Computed values

| formula | symmetry | functional | result |
|---|---|---|---|
| ScB$_3$N$_4$ | C2/m | DFT-LDA | cell volume (Z = 4) 268.4 Å³ |
| wurtzite beryllium oxide | P6$_3$mc | HSEsol | volume of the conventional unit cell (4 atoms) 26.84 Å³; volume per atom 6.710 Å³ |
| Ga$_3$Na$_3$Sb$_4$ | I$\bar{4}$3d | r2SCAN meta-GGA | volume of the unit cell (Z = 4) 998.0 Å³ |
| MgAg2PbSe4 | I-42m | HSE06 hybrid DFT | unit cell volume (Z = 2) 453.4 Å³ |
| CoFe$_3$Ge$_4$ | R3 | r2SCAN meta-GGA | volume of the conventional unit cell (hexagonal axes, 24 atoms) 304.1 Å³; volume per atom 12.67 Å³ |
| Ag$_4$BrClF$_2$ | Pmmn | r2SCAN meta-GGA | cell volume V 330.2 Å³; number of atoms in the cell 16 |
| InAg$_3$Sb$_2$ | I4/mmm | HSE06 hybrid DFT | unit cell volume 288.1 Å³; number of atoms in the cell 12 |
| AuBa$_2$ | P6$_3$mc | r²SCAN+rVV10 | unit cell volume (6 atoms) 292.9 Å³ |